LaRhZn [Pnma]
functional: r²SCAN
reflectivity at 450 nm: 56 %
reflectivity at 550 nm: 55 %
reflectivity at 633 nm: 52 %
reflectivity at 650 nm: 52 %

(211)-oriented MnAu₂ surface [I4/mmm]
functional: r²SCAN
vacuum work function: 4.31 eV

PdPtZn [Cmmm]
functional: r²SCAN
elastic stiffness C11: 256 GPa
elastic stiffness C12: 184 GPa
elastic stiffness C13: 143 GPa
elastic stiffness C22: 219 GPa
elastic stiffness C23: 182 GPa
elastic stiffness C33: 253 GPa

BaInF₅ [P2₁/c]
functional: HSE06
theoretical minimum direct band gap: 7.23 eV

KMg₄(PO₄)₃ [Pnnm]
functional: r²SCAN
m_e*: 0.50 m_e

CaPd₉In₂ [P4/mmm]
functional: r²SCAN
reflectivity at 450 nm: 60 %
reflectivity at 550 nm: 58 %
reflectivity at 633 nm: 58 %
reflectivity at 650 nm: 58 %

RhVO₄ [Cmmm]
functional: r²SCAN
magnetic moment on the rhodium atom: -0.09 μB
magnetic moment on the vanadium atom: 0.39 μB

Gd₃ReO₈ [P2₁/c]
functional: r²SCAN
separation of the two highest valence bands in the VBM spin channel: 0.00 eV

amorphous Fe₀.₈₁Si₀.₀₆B₀.₁₃
functional: r²SCAN
remark: a learned potential made the glass
density: 7.235 g/cm³
mean coordination number (MCN): 12.284
avg. bond length: 2.511 Å
energy of formation from the elements: 0.017 eV/atom

cubic Sc₂O₃ [Ia-3], N-for-O substitution
functional: HSE06
total magnetisation (charge state +4): 1 μB
total magnetisation (charge state +2): 1 μB
total magnetisation (charge state 0): 1 μB
total magnetisation (charge state -1): 0 μB

Ti₃Mn₂ [P4/mmm]
functional: r²SCAN
bare plasma frequency ω_pl: 4.19 eV
square root of the mean-square Fermi velocity: 3.14 ×10⁵ m/s
ρλ: 9.20 ×10⁻¹⁶ Ω m²
lowest plasma frequency ω_p: 2.32 eV
ω_p,max: 4.86 eV
ρλ product along the best axis: 6.80 ×10⁻¹⁶ Ω m²

TaAlAg₄ [F-43m]
functional: MACE-MPA-0 (machine-learned potential)
formation energy from the elements: 0.50 eV/atom

ordered Ga₁.₅Al₀.₅O₃ [P-1], n-type carriers
functional: r2SCAN with spin–orbit coupling
S at carrier concentration 1e+18 cm⁻³ and T = 300 K: -341 μV/K
S at carrier concentration 1e+19 cm⁻³ and T = 300 K: -158 μV/K
S at carrier concentration 1e+20 cm⁻³ and T = 300 K: -44 μV/K

La₃Rh₂PtIn₃ [P-62m]
functional: r²SCAN
bare plasma frequency ω_pl: 3.21 eV
square root of the mean-square Fermi velocity: 4.19 ×10⁵ m/s
ρλ: 21.3 ×10⁻¹⁶ Ω m²
lowest plasma frequency ω_p: 2.38 eV
ω_p,max: 4.44 eV
ρλ product along the best axis: 11.7 ×10⁻¹⁶ Ω m²

Pd3Zn2Al [P-3m1]
functional: r²SCAN
Pd 4d partial density of states at the Fermi level per eV per Pd atom: 0.26
Zn 3d partial density of states at the Fermi level per eV per Zn atom: 0.009
Al 3p partial density of states at the Fermi level per eV per Al atom: 0.54

ThNi2Sn2 [P4/nmm]
functional: r²SCAN
unscreened Drude plasma energy: 4.21 eV
smallest eigenvalue of the unscreened plasma frequency tensor: 3.78 eV
first (lowest) plasmon energy: 14.86 eV
−Re(ε)/Im(ε) at a wavelength of 633 nm: 0.01
solar absorptance of an opaque sample: 47 %
light transmittance τ_v of a 10 nm layer: 31 %

Ca₆ZrSe₈ [Fm-3m]
functional: r2SCAN+rVV10 and r2SCAN
Frohlich constant for electrons: 1.88
polaronic binding energy of a conduction electron: 61 meV
m*_pol (electron): 1.1 m_e
Fröhlich coupling constant α for holes: 1.90
polaronic binding energy of a hole: 62 meV
hole-polaron mass m_pol: 1.4 m_e

monolayer HfNI stacked on monolayer ZrNBr
functional: r2SCAN+rVV10 with HSE06 band edges
remark: this method failed a lab check: barrier for holes
VBO (ZrNBr relative to HfNI): -1.801 eV

Sc₄MgGe₄ [Pnma]
functional: r²SCAN
smallest germanium–germanium separation d_min: 2.50 Å
shortest Mg–Ge distance: 2.65 Å
shortest Sc–Ge distance: 2.67 Å

Ca₃Ni₈Ag [R3m]
functional: r²SCAN
formation energy from the elements: -0.08 eV/atom

CrNi₅ [Cmmm], lattice parameters set to WNi₅ values
functional: r²SCAN
magnetic moment per atom: 0.91 μB per atom

HfWO4 [P21]
functional: r2SCAN+U
energy lowering from the most stable collinear to a spiral spin structure: 0.0 meV per magnetic atom
spin-spiral rotation angle per unit length: 0 ° per nm
angle away from parallel or antiparallel alignment for the spiral's nearest rotating spins: 0.00 degrees

Zr₂PdGe₂ [C2/m]
functional: r²SCAN
shortest Pd–Ge distance: 2.45 Å
shortest Zr–Ge distance: 2.77 Å

ZnCN₂ [R-3m]
functional: PET-MAD-S 1.6 (machine-learned potential)
lowest zone-center optical phonon frequency (negative if imaginary): 163.1 1/cm

MnSnS₂ [R-3m]
functional: r²SCAN
width of the hyperbolic frequency range: 0.00 eV
average interband contribution to Im(ε) in the 800–2500 nm range: 19

RbTaV₂O₈ [Pnma]
functional: r²SCAN
avg. Bader vol. (Rb): 27.2 Å³
avg. Bader vol. (Ta): 9.0 Å³
avg. Bader vol. (V): 7.7 Å³
avg. Bader vol. (O): 17.0 Å³

Mg₃Pd₄Ga₂ [P-3m1]
functional: r²SCAN
Pd 4d partial density of states at the Fermi level per eV per Pd atom: 0.25
Ga 4s partial density of states at the Fermi level per eV per Ga atom: 0.086
Ga 4p partial density of states at the Fermi level per eV per Ga atom: 0.60

La₂RhPd₃Si₄ [P-4m2]
functional: r²SCAN
bulk modulus B: 131 GPa

La₂Ir₄ZnGe₃ [P-4m2]
functional: r²SCAN
remark: metallic, and in good metals electrons carry most of the heat
bulk modulus divided by modulus of rigidity: 3.53
longitudinal sound velocity: 4.28 km/s
shear sound velocity: 1.94 km/s
average sound velocity: 2.19 km/s
Debye temperature: 246 K
minimum lattice thermal conductivity: 0.65 W/mK

Fe₃Pt [I4/mmm]
functional: r2SCAN with spin–orbit coupling
spin-only magnetisation: 2.06 T
expt.: Fe3Pt (Cu3Au (L1_2) type, ordered, Pm-3m): saturation moment per atom 2.2 μB (extrapolated to 0 K, magnetization)

Fe3Ir [Pm-3n]
functional: PBEsol
average DOS within approximately ±0.2 eV of the Fermi level: 1.270 states/eV per atom
spin polarization near E_F: -2.58 %
modulus of rigidity (Hill average): 88.03 GPa
VRH-averaged elastic modulus E: 227.6 GPa
stiffness matrix element C11: 373.7 GPa
stiffness matrix element C12: 87.50 GPa

BiSb₃S₆ [Cm], 0.5 GPa
functional: HISS
theoretical direct gap E_g,dir: 1.203 eV